First-principles data

Calculations on electrons in Li3SbO4 [P2/c] with HSE06 + SOC yield a maximum PF/τ at 300 K of 3.1 ×10¹⁰ W/(m K² s), a maximum PF/τ at 600 K of 8.4 ×10¹⁰ W/(m K² s) and a maximum PF/τ at 900 K of 15 ×10¹⁰ W/(m K² s).
With r²SCAN + SOC, we obtain for electrons as charge carriers in ordered CdTe₀.₂₅Se₀.₇₅ [Pmm2, orthorhombic] a maximum PF/τ at 300 K of 1.2 ×10¹⁰ W/(m K² s), a maximum PF/τ at 600 K of 3.2 ×10¹⁰ W/(m K² s) and a maximum PF/τ at 900 K of 5.9 ×10¹⁰ W/(m K² s).
Calculations on electrons as charge carriers in ordered Cd₀.₇₅Zn₀.₂₅O [Cmmm, orthorhombic] with HSE06 + SOC yield a maximum PF/τ at 300 K of 1.8 ×10¹⁰ W/(m K² s), a maximum PF/τ at 600 K of 4.8 ×10¹⁰ W/(m K² s) and a maximum PF/τ at 900 K of 8.7 ×10¹⁰ W/(m K² s).
With r²SCAN + SOC, we obtain for electrons as charge carriers in InAl₂Sb₃ [Cc, monoclinic] a maximum PF/τ at 300 K of 23 ×10¹⁰ W/(m K² s), a maximum PF/τ at 600 K of 67 ×10¹⁰ W/(m K² s) and a maximum PF/τ at 900 K of 110 ×10¹⁰ W/(m K² s).
With HSE06 + SOC, we obtain for electrons as charge carriers in SnO [Pbcm, orthorhombic] a maximum S²σ/τ at 300 K for abs(S) ≥ 100 μV/K of 14 ×10¹⁰ W/(m K² s).
Calculations on electrons as charge carriers in AlSiSe₃ [P-31m, trigonal] with r²SCAN + SOC yield a maximum S²σ/τ at 300 K for abs(S) ≥ 100 μV/K of 1.8 ×10¹⁰ W/(m K² s).
With r²SCAN + SOC, we obtain for electrons as charge carriers in MgPSe₂S [C2/m, monoclinic] a maximum PF/τ at 300 K of 18 ×10¹⁰ W/(m K² s), a maximum PF/τ at 600 K of 41 ×10¹⁰ W/(m K² s) and a maximum PF/τ at 900 K of 61 ×10¹⁰ W/(m K² s).
Calculations on holes in NaDyS₂ [R-3m, rhombohedral] with HSE06 yield a maximum PF/τ at 300 K of 19 ×10¹⁰ W/(m K² s), a maximum PF/τ at 600 K of 46 ×10¹⁰ W/(m K² s) and a maximum PF/τ at 900 K of 70 ×10¹⁰ W/(m K² s).
Calculations on holes in Sb₂S₃ [P-1, triclinic] with HSE06 + SOC yield a maximum PF/τ at 300 K of 6.6 ×10¹⁰ W/(m K² s), a maximum PF/τ at 600 K of 14 ×10¹⁰ W/(m K² s) and a maximum PF/τ at 900 K of 19 ×10¹⁰ W/(m K² s).
Calculations on electrons as charge carriers in CuAu-ordered CuInTe₂ with HSE06 + SOC yield a maximum S²σ/τ at 900 K for abs(S) ≥ 100 μV/K of 24 ×10¹⁰ W/(m K² s).
Calculations on holes in AgIrS₂ [P2₁/m, monoclinic] with HSE06 + SOC yield a maximum PF/τ at 300 K of 22 ×10¹⁰ W/(m K² s), a maximum PF/τ at 600 K of 42 ×10¹⁰ W/(m K² s) and a maximum PF/τ at 900 K of 63 ×10¹⁰ W/(m K² s).
With r²SCAN + SOC, we obtain for holes in cubic FeSe₂ (remark: The undoped crystal's own electrons and holes change the coefficient by 10 μV/K or more up to 10¹⁸ per cm³ at 300 K, up to 10²⁰ at 600 K and up to 10²¹ at 900 K, and the second set's often at heavier doping and lower temperature too. Those values, of which some even have their sign reversed, hang on the gap, and on giving electrons and holes the same relaxation time. r2SCAN usually makes a gap too narrow. HSE06 gives these bands a gap of 1.55 eV; The holes are so heavy that they may hop rather than move in bands, which the calculation assumes) a maximum PF/τ at 300 K of 19 ×10¹⁰ W/(m K² s), a maximum PF/τ at 600 K of 22 ×10¹⁰ W/(m K² s) and a maximum PF/τ at 900 K of 20 ×10¹⁰ W/(m K² s).
With HSE06 + SOC, we obtain for electrons as charge carriers in ordered CdSnAs₀.₅P₁.₅ [C2, monoclinic] a maximum PF/τ at 300 K of 1.1 ×10¹⁰ W/(m K² s), a maximum PF/τ at 600 K of 2.8 ×10¹⁰ W/(m K² s) and a maximum PF/τ at 900 K of 6.1 ×10¹⁰ W/(m K² s).
Calculations on holes in K2CuP [Cmcm] with r²SCAN + SOC (remark: The undoped crystal's own electrons and holes change the coefficient by 10 μV/K or more up to 10¹⁸ per cm³ at 900 K, and the second set's often at heavier doping and lower temperature too. Those values hang on the gap, and on giving electrons and holes the same relaxation time. r2SCAN usually makes a gap too narrow. HSE06 gives these bands a gap of 1.88 eV) yield a maximum PF/τ at 300 K of 10 ×10¹⁰ W/(m K² s), a maximum PF/τ at 600 K of 20 ×10¹⁰ W/(m K² s) and a maximum PF/τ at 900 K of 27 ×10¹⁰ W/(m K² s).
Calculations on holes in CdO [F-43m, cubic] with r²SCAN + SOC (remark: The undoped crystal's own electrons and holes change the coefficient by 10 μV/K or more up to 10¹⁹ per cm³ at 300 K, up to 10²⁰ at 600 K and up to 10²⁰ at 900 K, and the second set's often at heavier doping and lower temperature too. Those values, of which some even have their sign reversed, hang on the gap, and on giving electrons and holes the same relaxation time. r2SCAN usually makes a gap too narrow. HSE06 gives these bands a gap of 0.97 eV) yield a maximum PF/τ at 300 K of 19 ×10¹⁰ W/(m K² s), a maximum PF/τ at 600 K of 50 ×10¹⁰ W/(m K² s) and a maximum PF/τ at 900 K of 78 ×10¹⁰ W/(m K² s).
Calculations on holes in Ca2HfS4 [Cmmm] with r²SCAN + SOC yield a maximum PF/τ at 300 K of 13 ×10¹⁰ W/(m K² s), a maximum PF/τ at 600 K of 33 ×10¹⁰ W/(m K² s) and a maximum PF/τ at 900 K of 49 ×10¹⁰ W/(m K² s).
Calculations on electrons as charge carriers in LiBaZr₂F₁₁ [I4/m, tetragonal] with HSE06 + SOC (remark: The electrons are so heavy that they may hop rather than move in bands, which the calculation assumes) yield a maximum PF/τ at 300 K of 2.2 ×10¹⁰ W/(m K² s), a maximum PF/τ at 600 K of 1.9 ×10¹⁰ W/(m K² s) and a maximum PF/τ at 900 K of 2.7 ×10¹⁰ W/(m K² s).
Calculations on holes in Na₃BiO₄ [P2/c, monoclinic] with r²SCAN + SOC (remark: The holes are so heavy that they may hop rather than move in bands, which the calculation assumes) yield a maximum PF/τ at 300 K of 15 ×10¹⁰ W/(m K² s), a maximum PF/τ at 600 K of 16 ×10¹⁰ W/(m K² s) and a maximum PF/τ at 900 K of 15 ×10¹⁰ W/(m K² s).
Calculations on electrons as charge carriers in Ca₅Ta₄O₁₅ [P-3m1, trigonal] with r²SCAN + SOC yield a maximum S²σ/τ at 300 K for abs(S) ≥ 100 μV/K of 8.0 ×10¹⁰ W/(m K² s).
Calculations on electrons as charge carriers in ZnAl₂SeS₃ [P1, triclinic] with r²SCAN + SOC yield a maximum PF/τ at 300 K of 8.3 ×10¹⁰ W/(m K² s), a maximum PF/τ at 600 K of 28 ×10¹⁰ W/(m K² s) and a maximum PF/τ at 900 K of 55 ×10¹⁰ W/(m K² s).
With HSE06 + SOC, we obtain for holes in MgHg₂Se₂S [Cmc2₁, orthorhombic] a maximum S²σ/τ at 300 K for abs(S) ≥ 100 μV/K of 5.8 ×10¹⁰ W/(m K² s).
With HSE06 + SOC, we obtain for holes in AgMgGaSe₃ [Cm, monoclinic] a maximum PF/τ at 300 K of 13 ×10¹⁰ W/(m K² s), a maximum PF/τ at 600 K of 26 ×10¹⁰ W/(m K² s) and a maximum PF/τ at 900 K of 36 ×10¹⁰ W/(m K² s).
With r²SCAN + SOC, we obtain for electrons as charge carriers in Ba₂SrF₆ [Immm, orthorhombic] a maximum S²σ/τ at 300 K for abs(S) ≥ 100 μV/K of 3.0 ×10¹⁰ W/(m K² s), a maximum S²σ/τ at 600 K for abs(S) ≥ 100 μV/K of 8.3 ×10¹⁰ W/(m K² s) and a maximum S²σ/τ at 900 K for abs(S) ≥ 100 μV/K of 18 ×10¹⁰ W/(m K² s).
Calculations on electrons as charge carriers in double perovskite Ca₂ScNbO₆ with r²SCAN + SOC yield a maximum PF/τ at 300 K of 25 ×10¹⁰ W/(m K² s), a maximum PF/τ at 600 K of 55 ×10¹⁰ W/(m K² s) and a maximum PF/τ at 900 K of 77 ×10¹⁰ W/(m K² s).
Calculations on electrons as charge carriers in HfOSe [P2₁3, cubic] with r²SCAN + SOC yield a maximum S²σ/τ at 300 K for abs(S) ≥ 100 μV/K of 15 ×10¹⁰ W/(m K² s).
With r²SCAN + SOC, we obtain for holes in anti-Ruddlesden–Popper Ba₄As₂O (remark: The undoped crystal's own electrons and holes change the coefficient by 10 μV/K or more up to 10¹⁸ per cm³ at 900 K, and the second set's often at heavier doping and lower temperature too. Those values hang on the gap, and on giving electrons and holes the same relaxation time. r2SCAN usually makes a gap too narrow. HSE06 gives these bands a gap of 1.13 eV) a maximum PF/τ at 300 K of 9.0 ×10¹⁰ W/(m K² s), a maximum PF/τ at 600 K of 24 ×10¹⁰ W/(m K² s) and a maximum PF/τ at 900 K of 38 ×10¹⁰ W/(m K² s).
With HSE06 + SOC, we obtain for holes in KClO4 [Pnma] (remark: The holes are so heavy that they may hop rather than move in bands, which the calculation assumes) a maximum PF/τ at 600 K of 9.1 ×10¹⁰ W/(m K² s).
Calculations on electrons in SrAl2Si2 [P-3m1] with r²SCAN + SOC (remark: The undoped crystal's own electrons and holes change the coefficient by 10 μV/K or more up to 10²⁰ per cm³ at 300 K, up to 10²⁰ at 600 K and up to 10²⁰ at 900 K, and the second set's often at heavier doping and lower temperature too. Those values hang on the overlap, and on giving electrons and holes the same relaxation time. r2SCAN can close a real gap. HSE06 gives these bands no gap) yield a maximum PF/τ at 300 K of 8.8 ×10¹⁰ W/(m K² s), a maximum PF/τ at 600 K of 30 ×10¹⁰ W/(m K² s) and a maximum PF/τ at 900 K of 55 ×10¹⁰ W/(m K² s).
Calculations on electrons as charge carriers in MgIn₂SnAs₄ [I-42m, tetragonal] with r²SCAN + SOC (remark: The undoped crystal's own electrons and holes change the coefficient by 10 μV/K or more up to 10¹⁸ per cm³ at 900 K, and the second set's often at heavier doping and lower temperature too. Those values hang on the gap, and on giving electrons and holes the same relaxation time. r2SCAN usually makes a gap too narrow. HSE06 gives these bands a gap of 0.85 eV) yield a maximum PF/τ at 300 K of 0.86 ×10¹⁰ W/(m K² s), a maximum PF/τ at 600 K of 2.4 ×10¹⁰ W/(m K² s) and a maximum PF/τ at 900 K of 5.5 ×10¹⁰ W/(m K² s).
With r²SCAN + SOC, we obtain for electrons as charge carriers in Na₃AgO₂ [Ibam, orthorhombic] a maximum PF/τ at 300 K of 3.5 ×10¹⁰ W/(m K² s), a maximum PF/τ at 600 K of 9.7 ×10¹⁰ W/(m K² s) and a maximum PF/τ at 900 K of 18 ×10¹⁰ W/(m K² s).
Calculations on holes in BaYZn3GaO7 [P63mc] with HSE06 + SOC yield a maximum PF/τ at 300 K of 23 ×10¹⁰ W/(m K² s), a maximum PF/τ at 600 K of 39 ×10¹⁰ W/(m K² s) and a maximum PF/τ at 900 K of 46 ×10¹⁰ W/(m K² s).
Calculations on electrons in Sr2CaIn2As4 [C2/m] with r²SCAN + SOC (remark: The undoped crystal's own electrons and holes change the coefficient by 10 μV/K or more up to 10¹⁸ per cm³ at 600 K and up to 10¹⁹ at 900 K, and the second set's often at heavier doping and lower temperature too. Those values hang on the gap, and on giving electrons and holes the same relaxation time. r2SCAN usually makes a gap too narrow. HSE06 gives these bands a gap of 0.73 eV) yield a maximum PF/τ at 300 K of 9.6 ×10¹⁰ W/(m K² s), a maximum PF/τ at 600 K of 24 ×10¹⁰ W/(m K² s) and a maximum PF/τ at 900 K of 37 ×10¹⁰ W/(m K² s).